First-principles data

Mo(110) on Sr-ended SrZrO3(101) (orthorhombic perovskite structure) | r2SCAN+rVV10 | spacing 2.42 Å
Ag2HgGeTeS3 (P1) | DFT (r2SCAN) | mean distance from S to its 4 nearest neighbours 2.505 Å